DFT results

Bi2Ca3Ge3O12 (space group Ia-3d, No. 230), temperature: 300 by Boltzmann equation in PBEsol -> mean lattice thermal conductivity at 300 K by the Boltzmann equation in PBEsol 1.46 W/(m K), lattice thermal conductivity in its worst direction at 300 K by the Boltzmann equation in PBEsol 1.46 W/(m K), ratio of the best direction's lattice thermal conductivity to the worst's at 300 K by the Boltzmann equation in PBEsol 1.00, mean width of the phonons, as a share of their frequency, at 300 K by the Boltzmann equation in PBEsol 4.9 %, share of the lattice thermal conductivity that is tunnelling between modes at 300 K by the Boltzmann equation in PBEsol 53 %
LiScZnP2 (space group P3m1) by r²SCAN -> electronic permittivity 13.30, lowest optical vibration at Γ 130 cm⁻¹, highest vibration at Γ, with the longitudinal shift 461 cm⁻¹